DFT results

| compound | symmetry | system | method | volume per atom [Å3/atom] |
|---|---|---|---|---|
| 2H-tin disulfide | P-3m1, trigonal | under biaxial strain of -1% in the (0001) plane | optB86b-vdW | 22.7 |